Computed values

Within HSE06, 3C-silicon carbide (F$\bar{4}$3m) is found to have a computed least direct gap of 5.72 eV and a computed band gap with spin-orbit coupling of 2.23 eV. Experimentally, SiC (F-43m) has a smallest direct gap of 6.0 eV (3C, 298 K) and a band gap of 2.3 eV (β, sphalerite, 298 K).

ZnRhZr$_2$ (Fm$\bar{3}$m) was studied in PBEsol, where its lowest optical phonon at the zone centre (negative if imaginary) equals 75.77 cm⁻¹.

PtRhSr$_2$Si$_2$ (P$\bar{4}$m2) was studied in HSE06, where its density of states within about 0.2 eV of the Fermi level equals 0.270 states/eV per atom.

Within r²SCAN, Si$_2$CN$_4$ (Aea2) ((001) biaxial strain, ε = +0.5%) is found to have a longest distance from Si to its first shell of neighbours of 1.733 Å and a strain normal to the (001) plane of -0.213 %.

Within r2SCAN+rVV10, ZrInBi (P4/nmm) (remark: metallic, and in good metals electrons carry most of the heat) is found to have a bulk over shear modulus of 1.65, a longitudinal sound speed of 3.51 km/s, a transverse sound speed of 2.03 km/s, a mean sound speed of 2.25 km/s, a Debye temperature of 228 K and a minimum lattice thermal conductivity of 0.48 W/(m K).

Fe$_2$Sr$_2$As$_2$N (C2/m) was studied in r²SCAN, where its shear modulus equals 38.8 GPa, its Young's modulus equals 96.6 GPa, its Poisson ratio equals 0.25, its density equals 5.40 g/cm³, its hydrostatic bulk modulus equals 62.6 GPa and its universal anisotropy index equals 0.54.

Within r²SCAN, Cs3RbOs2O8 (P-3m1) is found to have an electrons per atom (filled shells, O 2p) of 4.9 and a band centre from the valence band top (filled shells, O 2p) of -4.52 eV.

Si$_3$As$_4$ (P$\bar{4}$3m) was studied in HSE06 + SOC, where its undoped Seebeck coefficient with scattering by density of states (600 K) equals -656 μV/K and its undoped Seebeck coefficient with scattering by density of states (900 K) equals -442 μV/K.